Computed values

| Compound | Space group | Theory | Remark | Result |
|---|---|---|---|---|
| FeNiF$_{6}$ | R-3, #148 | DFT-r2SCAN | doubtful: the run may have ended in a false, metastable or unconverged electronic or spin state | lowest zone-center optical phonon frequency (negative if imaginary) -500.2 1/cm |
| TlErTe2 | R-3m | r2SCAN+rVV10 | - | F$_{vib}$(50 K) 13 meV atom⁻¹; F$_{vib}$(100 K) 3 meV atom⁻¹; F$_{vib}$(200 K) -32 meV atom⁻¹; F$_{vib}$(298 K) -79 meV atom⁻¹; F$_{vib}$(600 K) -269 meV atom⁻¹; F$_{vib}$(1000 K) -580 meV atom⁻¹ |
| Ca$_{2}$La$_{4}$Pb$_{2}$ON | I4/mmm, #139 | DFT-r2SCAN | without LO-TO splitting | highest optical phonon frequency at Γ 333 1/cm |
| Hf$_{3}$O | R-3c, #167 | DFT-r2SCAN | - | real part ε$_{1}$ of the complex permittivity for 633 nm light 2.4; Im(ε) at 633 nm 18 |